Calculated properties

Al1 Ba1 O6 Ti2 [Cm]
functional: GGA-PBEsol
unit cell volume: 220.3 Å³
number of formula units Z: 2

As1 La1 Zn1 [P6_3/mmc]
functional: r²SCAN
unit cell volume (Z = 2): 135.1 Å³

Ga1 Mg2 Rh4 Ti1 [P4/mmm]
functional: r²SCAN
unit cell volume (8 atoms): 113.3 Å³

Al1 O3 Sc1 [C2/m]
functional: rigid-ion Morse (force field)
unit cell volume (Z = 4): 208.4 Å³

Co1 Ir1 Rh1 V1 [P2/m]
functional: r²SCAN
unit cell volume: 50.63 Å³
number of atoms in the cell: 4
volume per atom: 12.66 Å³

Ac1 P1 [Fm-3m]
functional: r2SCAN+rVV10
unit cell volume: 249.0 Å³
number of atoms in the cell: 8
volume per atom: 31.13 Å³

Mn2 P1 [I4/mcm]
functional: optB86b-vdW
unit cell volume (Z = 4): 128.9 Å³
volume per atom: 10.74 Å³

Cl2 O2 V1 Zr1 [Pmm2]
functional: r2SCAN+U+rVV10
unit cell volume (Z = 1): 109.1 Å³